formula, symmetry, case, method, electronic heat capacity coefficient [mJ/(mol K²)]
CoSn2, I4/mcm, -0.8% biaxial strain in the (100) plane, PBEsol+DMFT, 4.488